Q: What does hybrid DFT (HSE06) give for Mg8HfZr3Pb4 [I4/mmm, #139]?
A: The volume of the unit cell is 699.3 Å³, the number of formula units Z is 2 and the volume per atom is 21.85 Å³.

Q: What does DFT-PBEsol give for low quartz (SiO2)?
A: The unit cell volume is 115.7 Å³ and the number of formula units Z is 3.

Task: estimate the MACE-MPA-0 (machine-learned potential) result for V3Ti3Al2C4 [P3m1, #156].
Answer: cell volume V 141.7 Å³, number of atoms in the cell 12 and volume per atom 11.81 Å³

Task: estimate the DFT (r2SCAN) result for Nb5Ru6Zn [Cmmm, #65].
Answer: unit cell volume (24 atoms) 367.9 Å³